Formula & Symmetry & Functional & Remark & Result \\
\hline
Al (111) (Fm-3m)/FeSi2 (110) (Cmce) interface & - & r2SCAN+rVV10 & this method failed a lab check: work of separation & work of separation W_sep 2.32 J/m2 \\
ordered Mg0.5Cd0.5S0.75Se0.25 & Pmm2 & r²SCAN & - & heat of formation -1.19 eV/atom \\
SrLa3Sb3 & P213 & r2SCAN+rVV10 & - & Sb quadrupolar coupling constant CQ (absolute value) 91.4 MHz; highest Sb NQR frequency 27.3 MHz \\
Ag1 Au6 Cd1 & Cmmm & PET-MAD-S 1.6 (machine-learned potential) & - & cell volume per atom 18.0 Å3/atom \\